DFT results

According to r2SCAN, V3Al (Pm-3n) has a unit cell volume (8 atoms) of 109.4 Å³.

According to r2SCAN+rVV10, AlGeSe3 (P-31m, no. 162) has a unit-cell volume (Z = 2) of 234.7 Å³.

According to PBE0, YAG (Al5Y3O12) has a volume of the conventional unit cell of 1725 Å³ and a number of formula units Z of 8.

At the r2SCAN level, V4ZnAl (P4/mmm) shows a volume of the unit cell (6 atoms) of 83.88 Å³.